Crystal; Symmetry; Functional; Remark; Result
Ba8P5Br; I-4; r2SCAN+rVV10; -; total magnetic moment per formula unit 0.00 μB
orthorhombic RuCeB2; Pnma, no. 62; DFT-PBE; -; magnetic moment per formula unit 0.00 μB
triclinic SnSc15YSi15O56; P1, no. 1; DFT-r2SCAN; -; magnetic moment per formula unit 0.00 μB
rhombohedral Sn2CoMnO6; R3, no. 146; DFT-PBEsol; not the ground state; net moment per formula unit 7.90 μB
trigonal Mn2RbCs3I8; P-3m1, no. 164; r2SCAN+U+rVV10; -; total spin moment per formula unit 0.00 μB
Na3SbTeSe3; R3m; r2SCAN+rVV10; -; total magnetic moment 0.00 μB per formula unit
orthorhombic Ni3MoAs3; Amm2, no. 38; r2SCAN+rVV10; -; total magnetization 0.00 μB per formula unit
blue vitriol (CuSO4·5H2O); -; AM05; -; net magnetic moment 0.00 μB per formula unit
Mg2CdAs2; P63mc; DFT-r2SCAN; -; total magnetization 0.00 μB per formula unit
trigonal MgKP7; P3_1, no. 144; DFT-r2SCAN; -; total magnetization per formula unit 0.00 Bohr magnetons
tetragonal Bi3Ba2Na; I4mm, no. 107; r2SCAN+rVV10; -; total spin moment 0.00 μB per formula unit
Zr5In4; I4/mmm; DFT-r2SCAN; -; total spin moment per formula unit 0.00 μB